First-principles data

r2SCAN gives tetragonal HfO₈Zr₃ in P4̄2m, tetragonal a unit-cell volume (12 atoms) of 134.8 Å³ and a volume per atom of 11.23 Å³.